Calculated properties

Q: What does HSE06 hybrid DFT give for hexagonal dysprosium hydroxide [P63/m] (remark: 4f levels left out)?
A: The calculated energy gap is 5.50 eV.